## rhombohedral LiSnBr₃ [R3c]
r2SCAN with the gap of HSE06, with independent particles results
maximum principal index of refraction at λ = 633 nm: 2.15